Simulation summary

In3BP4 (Amm2) / PBEsol / unit cell volume 344.2 Å³ / number of formula units Z 2
C-type scandia / rev-vdW-DF2 / conventional cell volume (Z = 16) 952.8 Å³
titanium niobium molybdenum silicide Ti2NbMoSi4 (Pmmm) / vdW-DF2 / cell volume V 127.8 Å³ / number of atoms in the cell 8 / volume per atom 15.98 Å³
Ca2Cd2P3 (C2/m) / PBEsol / unit cell volume 604.6 Å³ / number of formula units Z 4 / volume per atom 21.59 Å³
Rh3CuAl4 (P4/mmm) / LAK / volume of the conventional unit cell (Z = 1) 108.1 Å³ / volume per atom 13.52 Å³
magnesium zinc nickel oxide Mg2ZnNi3O6 (C2/m) / r2SCAN / unit cell volume (Z = 2) 221.0 Å³ / volume per atom 9.210 Å³
Ba8Bi6O21 (P-1) / r2SCAN / cell volume V 1180 Å³ / number of formula units Z 2
neodymium oxyselenide (P-3m1) / PBE / volume of the conventional unit cell (Z = 1) 96.64 Å³ / volume per atom 19.33 Å³